DFT results

trigonal Mg3 O4 Zn1 (P3m1) by r2SCAN => unit cell volume 94.46 Å³, number of formula units Z 1
Ga4Al2N3As3 (P-4m2) by r2SCAN => unit cell volume 193.9 Å³, number of atoms in the cell 12
cubic In1 N1 Zr3 (Pm-3m) by PBEsol => conventional cell volume (Z = 1) 89.20 Å³, volume per atom 17.84 Å³
LuSc3O6 (R3) by HSE06 => unit cell volume (hexagonal axes) 363.3 Å³, number of formula units Z 3, volume per atom 12.11 Å³
tetragonal Co1 Mg3 Pd12 (P4/mmm) by r2SCAN => cell volume 239.2 Å³, number of formula units Z 1
A15 Nb3Ga (Pm-3n) by SevenNet-l3i5 (machine-learned potential) => unit cell volume 140.5 Å³, number of atoms in the cell 8, volume per atom 17.56 Å³
Au2Mg3 (R-3m) by PET-MAD-S 1.6 (machine-learned potential) => cell volume V (hexagonal axes) 294.4 Å³, number of formula units Z 3
Ag3ZnIn (P213) by r2SCAN => volume of the conventional unit cell 355.4 Å³, number of atoms in the cell 20